Computed values

ordered Si$_{0.5}$Ge$_{0.5}$ (Fmmm), at 3 gigapascals / DFT (r2SCAN) / lowest Γ-point phonon frequency excluding acoustic modes (imaginary reported as negative): 114.6 1/cm
ZnPtRhTa (I-4m2) / hybrid DFT (HSE06) / lowest Γ-point phonon frequency excluding acoustic modes (imaginary reported as negative): 131.6 1/cm
K$_{2}$FCl (R-3m) / SevenNet-0 (machine-learned potential) / lowest Γ-point phonon frequency excluding acoustic modes (imaginary reported as negative): 90.87 1/cm
LaCo2SnSi (I4mm), on the lattice of LaCo2SiGe / DFT (PBEsol) / lowest Γ-point phonon frequency excluding acoustic modes (imaginary reported as negative): 149.7 1/cm
Al$_{3}$RhTi$_{2}$ (P3m1) / DFT (PBEsol) / lowest Γ-point phonon frequency excluding acoustic modes (imaginary reported as negative): 52.48 1/cm / ab-plane electron-phonon resistivity at 300 K: 31.74 uOhm cm / ρ$_{c}$ (phonon-limited, 300 K): 241.4 uOhm cm / λ$_{ep}$: 0.393 / electronic mean free path at T = 300 K: 5.029 nm
Y$_{2}$CN$_{2}$O$_{2}$ (P6$_{3}$/mmc), +0.75% [0001] uniaxial strain / DFT (PBEsol) / lowest Γ-point phonon frequency excluding acoustic modes (imaginary reported as negative): 25.45 1/cm / average high-frequency dielectric constant: 4.120 / static refractive index n(0) averaged over directions: 2.030 / linear birefringence (e-ray index minus o-ray index): 0.317
LaScS3 (Cmcm) / DFT (r2SCAN) / lowest Γ-point phonon frequency excluding acoustic modes (imaginary reported as negative): 83.07 1/cm / average high-frequency dielectric constant: 7.413 / static refractive index n(0) averaged over directions: 2.723
Cu$_{8}$SF$_{6}$ (R-3) / DFT (r2SCAN) / lowest Γ-point phonon frequency excluding acoustic modes (imaginary reported as negative): 54.07 1/cm
ordered Ga$_{0.75}$Al$_{0.25}$P$_{0.25}$As$_{0.75}$ (Amm2) / PET-OMat-S (machine-learned potential) / lowest Γ-point phonon frequency excluding acoustic modes (imaginary reported as negative): 57.92 1/cm
Lu$_{3}$LaTe$_{4}$F$_{4}$ (Imm2) / DFT (r2SCAN) / lowest Γ-point phonon frequency excluding acoustic modes (imaginary reported as negative): 57.50 1/cm
HgCdSSe (R3m) / DFT (r2SCAN) / lowest Γ-point phonon frequency excluding acoustic modes (imaginary reported as negative): 25.73 1/cm / isotropic average of the lattice thermal conductivity tensor at 300 K: 1.385 W/(m K) / basal-plane (⊥ c) lattice thermal conductivity at T = 300 K: 1.463 W/(m K) / average lattice thermal conductivity of the isotopically pure crystal at 300 K: 1.396 W/(m K)
NaGeP (P3m1) / PET-MAD-S 1.6+D3(BJ) (machine-learned potential) / lowest Γ-point phonon frequency excluding acoustic modes (imaginary reported as negative): 120.7 1/cm / isotropic average of the lattice thermal conductivity tensor at 300 K: 7.300 W/(m K) / basal-plane (⊥ c) lattice thermal conductivity at T = 300 K: 9.363 W/(m K) / c-axis lattice thermal conductivity at 300 K: 3.173 W/(m K) / average lattice thermal conductivity of the isotopically pure crystal at 300 K: 7.760 W/(m K)